We ran DFT-r2SCAN on the (001) surface plane of orthorhombic Fe$_2$P and found that its surface formation energy is 1.89 J m-2. We ran DFT-r2SCAN on the (100) surface plane of La$_7$BiAuTa$_7$O$_{32}$ (#1) and found that its surface formation energy is 0.96 J m-2.